Simulation summary

rock-salt thulium arsenide by PBE -> ρ 8.57 g/cm³, signed distance to the hull of all other phases (positive above) -387 meV/atom, electronic DOS g(E$_{F}$) 0.106 per eV per atom
H-phase Ti$_{2}$AlC, +1.5% biaxial strain in the (0001) plane, other dimensions held by PBEsol -> electronic density of states near the Fermi level (within about 0.2 eV) 0.335 states/eV per atom, elastic strain energy 7.046 meV/atom, avg. in-plane stress (+ = tension) 5.401 GPa
tetragonal Zn$_{2}$SeTe (space group P$\bar{4}$m2, no. 115), -3.6% biaxial strain in the (001) plane by PBEsol -> speed of sound (shear waves, polycrystal) 2.087 km/s, Θ$_{D}$ (elastic) 240.7 K
tetragonal CeOsPN (space group P4/nmm, no. 129) by r²SCAN -> line resistivity at 8 nm linewidth and 300 K (square cross-section, r2SCAN) 34.4 uOhm cm
tetragonal WNi$_{2}$Ir (space group I$\bar{4}$m2, no. 119) by PBE -> bulk modulus 281 GPa
D022 niobium trialuminide by PBE -> atomic volume 16 Å3/atom
NaNiAsO4 (space group R-3) by r2SCAN+U -> maximum local moment m$_{max}$ 1.71 Bohr magnetons, J$_{s}$ 0.00 T, E(lowest non-FM order) − E(FM) -3 meV per magnetic atom
CaPt4Si4 (space group I422) by PBE -> ρ 9.33 g/cm³, signed distance to the hull of all other phases (positive above) 144 meV/atom, cohesive energy per atom 5.38 eV atom⁻¹, electronic DOS g(E$_{F}$) 0.27 per eV per atom
cubic ScPaF$_{8}$ (space group Pm$\bar{3}$m, no. 221) by r2SCAN+rVV10 -> ρ 5.65 g/cm³, signed distance to the hull of all other phases (positive above) 32 meV/atom, cohesive energy per atom 5.89 eV atom⁻¹
orthorhombic Zn$_{2}$TiON$_{2}$ (space group Cmc2$_{1}$, no. 36) by r²SCAN -> magnetic moment per atom 0.0 μB/atom
tetragonal Cs$_{5}$CuI$_{4}$ (space group P4/m, no. 83) by r2SCAN+rVV10 -> ε$_{s}$ 7
rhombohedral cobalt diiodide (space group R$\bar{3}$m, no. 166) by r2SCAN+rVV10 -> ρ 5.65 g/cm³, cohesive energy per atom 2.88 eV atom⁻¹; vs measured: CoI2 (P-3m1): cohesive energy = 2.52 eV per atom (heats of formation); CoI2 (α, P-3m1): density = 5.584 g/cm³
trigonal RbNa$_{2}$ (space group P$\bar{3}$m1, no. 164) by MACE-MPA-0 (machine-learned potential) -> heat of formation 0.0 eV atom⁻¹
tetragonal Ti$_{2}$TaSn (space group P4$_{2}$/mmc, no. 131) by PBE -> heat of formation -0.2 eV atom⁻¹
2H-tungsten sulfoselenide by r2SCAN+D4 -> magnetic moment per atom 0.0 μB/atom
monoclinic Fe$_{3}$ZnAl$_{2}$ (space group C2/m, no. 12) by r2SCAN, from the Fermi surface -> direction-averaged plasma frequency 3.70 eV